Simulation summary

- Cu2InAlTe4 (space group I-42m), H_i: r²SCAN+rVV10 with HSE06 band edges (1+/1-) level relative to the valence band maximum 0.52 eV, (1+/1-) level's depth below the conduction band minimum 0.67 eV
- ordered inverse spinel Mg2TiO4, Al_Mg, site 4a at 0 0.25 0: HSE06 hybrid DFT (remark: further charges may be stable) (1+/0) level relative to the valence band maximum 4.27 eV, (1+/0) level's depth below the conduction band minimum 0.96 eV
- Ruddlesden-Popper Sr2SnO4 (space group I4/mmm), Sr_i: HSE06 hybrid DFT (remark: further charges may be stable) (2+/1+) level relative to the valence band maximum 4.46 eV, (2+/1+) level's depth below the conduction band minimum 0.05 eV, (1+/0) level relative to the valence band maximum 4.50 eV, (1+/0) level's depth below the conduction band minimum 0.01 eV
- SrMg2Bi2 (space group P-3m1), O on Bi's site: HSE06 hybrid DFT (1+/0) level relative to the valence band maximum 0.67 eV, (1+/0) level's depth below the conduction band minimum 0.46 eV, (0/1-) level relative to the valence band maximum 0.99 eV, (0/1-) level's depth below the conduction band minimum 0.13 eV
- InSbS3 (space group Pnma), Sn_In: DD-RSH-CAM (remark: further charges may be stable) (1+/1-) level relative to the valence band maximum 1.99 eV, (1+/1-) level's depth below the conduction band minimum 0.25 eV
- Ba2BiInS5 (space group Cmc21), Bi on In's site: HSE06 hybrid DFT (remark: further charges may be stable) (1+/0) level relative to the valence band maximum 0.27 eV, (1+/0) level's depth below the conduction band minimum 2.00 eV
- Ca5Si2N6 (space group C2/m), V_Si, site 4i at 0.33 0 0.43: HSE06 hybrid DFT (2+/1+) level relative to the valence band maximum 1.60 eV, (2+/1+) level's depth below the conduction band minimum 2.12 eV
- Y4Hf3O12 (space group P-1), Nb on Hf's site, site 2i at 0.49 0.99 0.75: HSE06 hybrid DFT (remark: further charges may be stable) (1+/0) level relative to the valence band maximum 3.88 eV, (1+/0) level's depth below the conduction band minimum 2.23 eV, (0/1-) level relative to the valence band maximum 4.80 eV, (0/1-) level's depth below the conduction band minimum 1.31 eV, (1-/3-) level relative to the valence band maximum 5.39 eV, (1-/3-) level's depth below the conduction band minimum 0.72 eV
- SrBi6O4(PO4)4 (space group P-1), interstitial O: HSE06 hybrid DFT (remark: further charges may be stable) (3+/2+) level relative to the valence band maximum 0.75 eV, (3+/2+) level's depth below the conduction band minimum 4.18 eV, (2+/0) level relative to the valence band maximum 0.96 eV, (2+/0) level's depth below the conduction band minimum 3.97 eV, (0/2-) level relative to the valence band maximum 2.24 eV, (0/2-) level's depth below the conduction band minimum 2.70 eV
- Ag2Zr(SeO3)2F2 (space group Cmce), S_F, site 8f at 0 0.09 0.12: HSE06 hybrid DFT (1+/1-) level relative to the valence band maximum 1.66 eV, (1+/1-) level's depth below the conduction band minimum 2.10 eV
- BaSc2Te4 (space group Pnma), K_Ba: HSE06 hybrid DFT (0/1-) level relative to the valence band maximum 0.02 eV, (0/1-) level's depth below the conduction band minimum 1.02 eV
- YIn3S6 (space group P21/m), N on S's site, site 2e at 0.96 0.25 0.1: HSE06 hybrid DFT (3+/2+) level relative to the valence band maximum 0.18 eV, (3+/2+) level's depth below the conduction band minimum 1.79 eV, (2+/1+) level relative to the valence band maximum 0.58 eV, (2+/1+) level's depth below the conduction band minimum 1.39 eV, (1+/1-) level relative to the valence band maximum 1.06 eV, (1+/1-) level's depth below the conduction band minimum 0.91 eV
- Ge2SiS4 (space group P2_1/c), S_i: r²SCAN+rVV10 with HSE06 band edges (remark: further charges may be stable) (2+/0) level relative to the valence band maximum 0.30 eV, (2+/0) level's depth below the conduction band minimum 2.74 eV, (0/2-) level relative to the valence band maximum 1.96 eV, (0/2-) level's depth below the conduction band minimum 1.09 eV
- BiGaTeO6 (space group P312), Sn on Bi's site: r²SCAN with HSE06 band edges (remark: further charges may be stable) (1+/1-) level relative to the valence band maximum 2.03 eV, (1+/1-) level's depth below the conduction band minimum 1.56 eV
- BaGe4O9 (space group P321), H_i: r²SCAN with HSE06 band edges (remark: The perfect crystal gains by a distortion that a defect or a carrier set off in another calculation, so it is probably unstable at 0 K, and these numbers are for the undistorted form) (1+/1-) level relative to the valence band maximum 4.19 eV, (1+/1-) level's depth below the conduction band minimum 1.01 eV
- Sr3Al2As4 (space group C2/c), Mg_Al: r²SCAN+rVV10 with HSE06 band edges (remark: further charges may be stable) (0/1-) level relative to the valence band maximum 0.02 eV, (0/1-) level's depth below the conduction band minimum 1.76 eV
- CaH2P2O7 (space group C2/c), Li_Ca: DD-RSH-CAM (remark: further charges may be stable) (0/1-) level relative to the valence band maximum 3.67 eV, (0/1-) level's depth below the conduction band minimum 7.02 eV
- orthoenstatite-type MgGeO3, Li_Mg, site 8c at 0.16 0.12 0.51: DD-RSH-CAM (remark: further charges may be stable) (0/1-) level relative to the valence band maximum 2.93 eV, (0/1-) level's depth below the conduction band minimum 4.22 eV
- TmAgSe2 (space group P2_12_12_1), H_i: HSE06 hybrid DFT (remark: 4f levels left out) (1+/1-) level relative to the valence band maximum 1.14 eV, (1+/1-) level's depth below the conduction band minimum 0.91 eV
- antifluorite Mg2Ge (space group Fm-3m), As_Ge: HSE06 hybrid DFT (1+/0) level relative to the valence band maximum 0.51 eV, (1+/0) level's depth below the conduction band minimum 0.00 eV
- 4H-SiC (space group P6_3mc), As_Si-Cl_C pair: HSE06 hybrid DFT (remark: As_Si–Cl_C(+4) may not be converged) (4+/3+) level relative to the valence band maximum 0.21 eV, (4+/3+) level's depth below the conduction band minimum 2.93 eV
- BaGeTeO6 (space group P312), Te_Ge: HSE06 hybrid DFT (remark: further charges may be stable) (2+/0) level relative to the valence band maximum 3.10 eV, (2+/0) level's depth below the conduction band minimum 1.93 eV
- Mg2Zn3SeS4 (space group I-4m2), Al_Zn, site 2a at 0 0 0: r²SCAN with HSE06 band edges (1+/0) level relative to the valence band maximum 3.48 eV, (1+/0) level's depth below the conduction band minimum 0.05 eV
- Ba2GeTe2Se2 (space group P2_1/m), V_Te, site 2e at 0.61 0.25 0.91: r²SCAN+rVV10 with HSE06 band edges (remark: further charges may be stable) (1+/0) level relative to the valence band maximum 0.13 eV, (1+/0) level's depth below the conduction band minimum 1.43 eV